{"compound": "YMn₃Pd₁₂", "space_group": "P4/mmm", "method": "r²SCAN", "convex hull distance ΔE_hull [meV atom⁻¹]": 16, "cohesive energy per atom [eV/atom]": 4.42, "DOS at the Fermi level [per eV per atom]": 0.77, "Sommerfeld constant without mass enhancement [mJ/(mol K²)]": 29.0, "density ρ [g/cm3]": 10.28}
{"compound": "La₄IrTe₂S", "space_group": "P2/m", "method": "r2SCAN+rVV10", "convex hull distance ΔE_hull [meV atom⁻¹]": 19, "cohesive energy per atom [eV/atom]": 5.80, "DOS at the Fermi level [per eV per atom]": 0.72, "Sommerfeld constant without mass enhancement [mJ/(mol K²)]": 13.68, "density ρ [g/cm3]": 7.13, "formation enthalpy with spin-orbit coupling [eV/atom]": -1.714}
{"compound": "LuSbO4", "space_group": "Cmmm", "method": "r²SCAN", "wavenumber of the lowest-lying optical phonon at the Brillouin zone centre (negative if imaginary) [cm-1]": 108.4, "average linear CTE at room temperature [×10⁻⁶ K⁻¹]": 3.051, "Grüneisen parameter at room temperature": 0.686, "Cp (300 K) [J/(mol K)]": 113.52, "absolute entropy at 298.15 K [J/(mol K)]": 117.18}
{"compound": "NiAu", "space_group": "P4/nmm", "system": "at 4 GPa", "method": "PBEsol+DMFT", "Sommerfeld coefficient [mJ/(mol K²)]": 17.574}
{"compound": "LuFe₂CoC", "space_group": "P4/mmm", "method": "PBEsol+DMFT", "Sommerfeld coefficient [mJ/(mol K²)]": 43.370}
{"compound": "TlAg₂PdBr₈", "space_group": "P2/m", "method": "r2SCAN+rVV10", "convex hull distance ΔE_hull [meV atom⁻¹]": 38, "cohesive energy per atom [eV/atom]": 2.51, "DOS at the Fermi level [per eV per atom]": 0.23, "Sommerfeld constant without mass enhancement [mJ/(mol K²)]": 6.4, "density ρ [g/cm3]": 5.88, "formation enthalpy with spin-orbit coupling [eV/atom]": -0.421}
{"compound": "LiPt", "space_group": "P6̄m2", "method": "r²SCAN", "convex hull distance ΔE_hull [meV atom⁻¹]": 0.0, "cohesive energy per atom [eV/atom]": 4.27, "DOS at the Fermi level [per eV per atom]": 0.28, "Sommerfeld constant without mass enhancement [mJ/(mol K²)]": 1.34, "density ρ [g/cm3]": 12.34, "formation enthalpy with spin-orbit coupling [eV/atom]": -0.617}
{"compound": "Pb₂TiTaO₆", "space_group": "P4/mmm", "method": "PBEsol+DMFT", "Sommerfeld coefficient [mJ/(mol K²)]": 10.95}
{"compound": "ZnInVF₆", "space_group": "C2", "method": "r2SCAN+U", "phonon entropy at 50 K [J/(mol K)]": 46.8, "phonon entropy at 100 K [J/(mol K)]": 105.3, "phonon entropy at 200 K [J/(mol K)]": 203.4, "phonon entropy at 298 K [J/(mol K)]": 277.2, "phonon entropy at 600 K [J/(mol K)]": 422.1, "phonon entropy at 1000 K [J/(mol K)]": 533.7}
{"compound": "HfNiPdZn", "space_group": "I4̄m2", "method": "r²SCAN", "convex hull distance ΔE_hull [meV atom⁻¹]": 56, "cohesive energy per atom [eV/atom]": 4.66, "DOS at the Fermi level [per eV per atom]": 0.34, "Sommerfeld constant without mass enhancement [mJ/(mol K²)]": 3.24, "density ρ [g/cm3]": 11.54, "formation enthalpy with spin-orbit coupling [eV/atom]": -0.519}
{"compound": "dipotassium terephthalate (C8H4K2O4)", "space_group": "P2₁/c", "method": "r2SCAN+rVV10", "heat capacity C_v at 50 K [J/(mol K)]": 52, "heat capacity C_v at 100 K [J/(mol K)]": 108, "heat capacity C_v at 200 K [J/(mol K)]": 167, "heat capacity C_v at 298 K [J/(mol K)]": 214, "heat capacity C_v at 600 K [J/(mol K)]": 315, "heat capacity C_v at 1000 K [J/(mol K)]": 376}
{"compound": "OsSbS", "space_group": "P2₁/c", "method": "r²SCAN", "heat capacity C_v at 50 K [J/(mol K)]": 13.5, "heat capacity C_v at 100 K [J/(mol K)]": 36.9, "heat capacity C_v at 200 K [J/(mol K)]": 59.4, "heat capacity C_v at 298 K [J/(mol K)]": 66.9, "heat capacity C_v at 600 K [J/(mol K)]": 72.6, "heat capacity C_v at 1000 K [J/(mol K)]": 74.1}
{"compound": "NbV₂O₇", "space_group": "Pa3̄", "method": "r2SCAN+U", "convex hull distance ΔE_hull [meV atom⁻¹]": 52, "DOS at the Fermi level [per eV per atom]": 0.30, "Sommerfeld constant without mass enhancement [mJ/(mol K²)]": 7.1, "density ρ [g/cm3]": 3.04}
{"compound": "CaLa₂Ir", "space_group": "R3̄m", "method": "r²SCAN", "convex hull distance ΔE_hull [meV atom⁻¹]": 35, "cohesive energy per atom [eV/atom]": 4.75, "DOS at the Fermi level [per eV per atom]": 0.94, "Sommerfeld constant without mass enhancement [mJ/(mol K²)]": 8.92, "density ρ [g/cm3]": 5.55, "formation enthalpy with spin-orbit coupling [eV/atom]": -0.456}
{"compound": "Fe3RuP4", "space_group": "C2", "method": "PBEsol+DMFT", "Sommerfeld coefficient [mJ/(mol K²)]": 13.744}
{"compound": "SrMgAg₂Zn₂", "space_group": "P3̄m1", "method": "r²SCAN", "convex hull distance ΔE_hull [meV atom⁻¹]": 24, "cohesive energy per atom [eV/atom]": 2.26, "DOS at the Fermi level [per eV per atom]": 0.40, "Sommerfeld constant without mass enhancement [mJ/(mol K²)]": 5.64, "density ρ [g/cm3]": 5.85}
{"compound": "Sr2CuPtO6", "space_group": "P21/c", "method": "r2SCAN+U", "convex hull distance ΔE_hull [meV atom⁻¹]": 61, "DOS at the Fermi level [per eV per atom]": 0.36, "Sommerfeld constant without mass enhancement [mJ/(mol K²)]": 8.5, "density ρ [g/cm3]": 7.14, "formation enthalpy with spin-orbit coupling [eV/atom]": -1.708}
{"compound": "NpAm2O6", "space_group": "P-3m1", "method": "r2SCAN+U", "convex hull distance ΔE_hull [meV atom⁻¹]": 7, "DOS at the Fermi level [per eV per atom]": 0.58, "Sommerfeld constant without mass enhancement [mJ/(mol K²)]": 12.24, "density ρ [g/cm3]": 11.53, "density of states at the Fermi level with spin-orbit coupling [per eV per atom]": 0.67}
{"compound": "PdAu₂Zn", "space_group": "I4/mmm", "method": "r²SCAN", "convex hull distance ΔE_hull [meV atom⁻¹]": 52, "cohesive energy per atom [eV/atom]": 3.36, "DOS at the Fermi level [per eV per atom]": 0.26, "Sommerfeld constant without mass enhancement [mJ/(mol K²)]": 2.40, "density ρ [g/cm3]": 14.73, "formation enthalpy with spin-orbit coupling [eV/atom]": -0.266}
{"compound": "MgAg₆Zn₈", "space_group": "R3̄", "method": "r²SCAN", "convex hull distance ΔE_hull [meV atom⁻¹]": 92, "cohesive energy per atom [eV/atom]": 2.03, "DOS at the Fermi level [per eV per atom]": 0.30, "Sommerfeld constant without mass enhancement [mJ/(mol K²)]": 10.6, "density ρ [g/cm3]": 7.97}
{"compound": "YRu₂SiP", "space_group": "I4mm", "method": "PBEsol+DMFT", "Sommerfeld coefficient [mJ/(mol K²)]": 4.030}
{"compound": "Ba₂ScTiS₆", "space_group": "R3̄m", "method": "r²SCAN", "convex hull distance ΔE_hull [meV atom⁻¹]": 104, "cohesive energy per atom [eV/atom]": 4.99, "DOS at the Fermi level [per eV per atom]": 0.52, "Sommerfeld constant without mass enhancement [mJ/(mol K²)]": 12.3, "density ρ [g/cm3]": 3.88}
{"compound": "omega-hafnium metal", "method": "PBEsol+SOC", "superconducting gap parameter Δ [meV]": 0.046, "London penetration length [nm]": 63, "superconducting coherence length [nm]": 1300, "electronic heat capacity coefficient renormalised by electron-phonon coupling [mJ/(K² mol of formula units)]": 2.4, "density of states at the Fermi level for both spins [per eV per atom]": 0.71, "ħω_p [eV]": 3.7, "expt.": "Hf (α, A3, P63/mmc): Sommerfeld coefficient = 2.21 mJ/(mol K²)"}
{"compound": "Sc₆ZrTiO₂", "space_group": "Cm", "system": "on the lattice of Sc6HfZrO2", "method": "PBEsol+DMFT", "Sommerfeld coefficient [mJ/(mol K²)]": 35.87}
{"compound": "CrRh4", "space_group": "I4/m", "system": "-3% biaxial strain in the (001) plane, other dimensions held", "method": "PBEsol+DMFT", "Sommerfeld coefficient [mJ/(mol K²)]": 26.015}
{"compound": "CaPdN", "space_group": "P42/mmc", "system": "on the lattice of CaNiN", "method": "PBEsol+DMFT", "Sommerfeld coefficient [mJ/(mol K²)]": 2.100}
{"compound": "ordered Al₀.₇₅Ga₀.₂₅N", "space_group": "Cm", "method": "GGA-PBEsol", "average linear CTE at room temperature [×10⁻⁶ K⁻¹]": 3.091, "Grüneisen parameter at room temperature": 0.747, "Cp (300 K) [J/(mol K)]": 31.92, "absolute entropy at 298.15 K [J/(mol K)]": 23.92}
{"compound": "Hf₃Co₄Zn", "space_group": "R3̄m", "method": "r²SCAN", "convex hull distance ΔE_hull [meV atom⁻¹]": 6, "cohesive energy per atom [eV/atom]": 5.26, "DOS at the Fermi level [per eV per atom]": 0.33, "Sommerfeld constant without mass enhancement [mJ/(mol K²)]": 6.32, "density ρ [g/cm3]": 11.87, "formation enthalpy with spin-orbit coupling [eV/atom]": -0.334}
{"compound": "MgNiAl₂", "space_group": "Cmcm", "method": "PET-OMAD-S (machine-learned potential)", "wavenumber of the lowest-lying optical phonon at the Brillouin zone centre (negative if imaginary) [cm-1]": 119.8, "average linear CTE at room temperature [×10⁻⁶ K⁻¹]": 14.18, "Grüneisen parameter at room temperature": 1.497, "Cp (300 K) [J/(mol K)]": 91.84, "absolute entropy at 298.15 K [J/(mol K)]": 103.12}
{"compound": "ordered Mg₀.₂Zn₀.₈S", "space_group": "P3m1", "method": "r²SCAN", "phonon entropy at 50 K [J/(mol K)]": 5.8, "phonon entropy at 100 K [J/(mol K)]": 17.8, "phonon entropy at 200 K [J/(mol K)]": 40.4, "phonon entropy at 298 K [J/(mol K)]": 57.4, "phonon entropy at 600 K [J/(mol K)]": 90.2, "phonon entropy at 1000 K [J/(mol K)]": 115.4}
{"compound": "L21 TaCo₂Al", "system": "-2% biaxial strain in the (110) plane", "method": "PBEsol+DMFT", "Sommerfeld coefficient [mJ/(mol K²)]": 19.272}
{"compound": "Y₅Bi₄Te", "space_group": "Immm", "method": "r2SCAN+rVV10", "convex hull distance ΔE_hull [meV atom⁻¹]": 4, "cohesive energy per atom [eV/atom]": 4.69, "DOS at the Fermi level [per eV per atom]": 0.23, "Sommerfeld constant without mass enhancement [mJ/(mol K²)]": 5.5, "density ρ [g/cm3]": 7.61, "formation enthalpy with spin-orbit coupling [eV/atom]": -1.226}